1. Sn5Ag3 in Pmmm: r2SCAN unit cell volume (8 atoms) 186.7 Å³, volume per atom 23.33 Å³
2. Al3GaAs4 in Amm2: PBEsol unit cell volume (16 atoms) 366.0 Å³, volume per atom 22.87 Å³
3. D023 HfAl3 in I4/mmm: BEEF-vdW unit cell volume 274.1 Å³, number of formula units Z 4
4. C6H6Cl5NZr in P2_1/c: r²SCAN+rVV10 unit cell volume 1138 Å³, number of atoms in the cell 76, volume per atom 14.97 Å³
5. FeSi-type osmium monosilicide in P2_13: PBEsol unit cell volume (Z = 4) 107.1 Å³
6. Cs3KRb2O6 in Imm2: r2SCAN unit cell volume (Z = 2) 576.2 Å³, volume per atom 24.01 Å³
7. BeMg2N2 in P2_1/c: r2SCAN unit cell volume (20 atoms) 212.8 Å³, volume per atom 10.64 Å³
8. Mo2AsP in P-6m2: PBE unit cell volume (4 atoms) 61.70 Å³
9. Ca13Ni2Zn3 in Immm: r2SCAN unit cell volume (Z = 2) 1150 Å³
10. Tl6Te3S in C2/m: r²SCAN+rVV10 unit cell volume 646.6 Å³, number of formula units Z 2
11. Zr3Al in P63/mmc: AM05 unit cell volume 163.9 Å³, number of atoms in the cell 8, volume per atom 20.49 Å³
12. Co in Fm-3m: r2SCAN unit cell volume (4 atoms) 43.73 Å³
13. Cd3HgSe2Te2 in R3m: PBEsol unit cell volume (hexagonal axes, 24 atoms) 751.3 Å³, volume per atom 31.31 Å³
14. Ba2O in Ibam: PBE unit cell volume (12 atoms) 592.2 Å³
15. WMoNb2V4S16 in Amm2: r²SCAN+rVV10 unit cell volume (48 atoms) 877.2 Å³
16. Al5Cu4Co in C2/m: r2SCAN unit cell volume 267.3 Å³, number of formula units Z 2, volume per atom 13.37 Å³
17. ZrLa2MgO6 in R3: optB86b-vdW (remark: doubtful) unit cell volume (hexagonal axes, 30 atoms) 394.6 Å³
18. Ca2BeAs2 in Ibam: r²SCAN+rVV10 unit cell volume 431.6 Å³, number of atoms in the cell 20
19. CdIn2SnP4 in P-42m: r²SCAN+rVV10 unit cell volume 202.6 Å³, number of formula units Z 1, volume per atom 25.32 Å³
20. Ag5MgSr12 in Immm: r2SCAN unit cell volume (Z = 2) 1418 Å³, volume per atom 39.38 Å³
21. AlScN2 in P3m1: PBE unit cell volume 50.29 Å³, number of formula units Z 1
22. Cu2O in Pn-3m: PBE unit cell volume 79.98 Å³, number of formula units Z 2, volume per atom 13.33 Å³
23. Mg2Sr2BaO5 in C2/m: HSE06 unit cell volume 296.7 Å³, number of atoms in the cell 20
24. GaInAg2Te4 in I-4: PET-MAD-S 1.6 (machine-learned potential) unit cell volume 518.1 Å³, number of formula units Z 2
25. AlPtZr in Pnma: r2SCAN unit cell volume 212.6 Å³, number of formula units Z 4
26. GaInBSb3 in Imm2: PET-MAD-S 1.6 (machine-learned potential) unit cell volume 320.0 Å³, number of formula units Z 2, volume per atom 26.67 Å³
27. CuPdPtSc in Pmmm: PET-OMat-S (machine-learned potential) unit cell volume 61.50 Å³, number of formula units Z 1, volume per atom 15.38 Å³
28. Ga2In2LuN5 in Imm2: HSE06 unit cell volume (20 atoms) 279.7 Å³
29. CoMnO5As in C2/c: r²SCAN+U unit cell volume 375.4 Å³, number of formula units Z 4, volume per atom 11.73 Å³
30. NpAu2Ge2 in Fmmm: r2SCAN (remark: not the ground state) unit cell volume (20 atoms) 404.7 Å³
31. NbBiSn2O6 in P4/mmm: PBE unit cell volume (Z = 1) 155.3 Å³
32. Bi2GaAlO6 in P21/c: r2SCAN unit cell volume 225.0 Å³, number of formula units Z 2, volume per atom 11.25 Å³